Simulation summary

r2SCAN+U+rVV10 run on Mn3In2Cl8 [C2/m, no. 12] finished: Mn RMS displacement per axis at 298 K = 0.154 Å, In RMS displacement per axis at 298 K = 0.201 Å, Cl RMS displacement per axis at 298 K = 0.168 Å
r2SCAN+rVV10 with HSE06 band edges run on Sn2S3 (101)/Si (110) finished: valence band step from Si to Sn2S3 = -0.48 eV, conduction band step from Si to Sn2S3 = -0.38 eV
r²SCAN run on Ga27As25N2 [R3m, no. 160] finished: partial DOS of Ga 4s states at EF per eV and Ga atom = 0.00, partial DOS of Ga 4p states at EF per eV and Ga atom = 0.001, partial DOS of As 4s states at EF per eV and As atom = 0.00, partial DOS of As 4p states at EF per eV and As atom = 0.004, partial DOS of N 2p states at EF per eV and N atom = 0.001
r²SCAN run on InAl2CrSe6 [C2/c, no. 15] finished: elastic shear modulus = 30.9 GPa, elastic modulus = 79.8 GPa, Poisson's ratio σ = 0.29, ρ = 4.88 g/cm3, bulk modulus B = 63.0 GPa, AU = 0.39
HSE run on CrV(PO4)2F2 [P-1, no. 2] finished: high-frequency relative permittivity = 4.10, index of refraction = 2.02, optical anisotropy Δn = 0.450, reflectivity below the band gap = 0.115, electronic polarisability = 19.8 Å³ per formula unit
r²SCAN run on CuIrF6 [P-1], (10-1) surface, ending in half a plane of F over 2 F, CuIr, 2 F, 2 F, 2 F, CuIr, 2 F, 2 F, 2 F, CuIr, 2 F and 2 F, from the bulk band edges finished: E_vac − E_VBM = 7.4 eV
the study of a defect (r2SCAN, along one configuration coordinate) run on Ag2CdSiTeS3 [Cm, no. 8], Co substitutional on Si (CoSi) finished: full width at half height of the defect luminescence band at 300 K = 0.19 eV
r²SCAN run on Ni4Pt7Al [P-1, no. 2] finished: total DOS at the Fermi energy calculated with SOC = 0.89 per eV per atom, E_coh with spin-orbit coupling = 5.07 eV per atom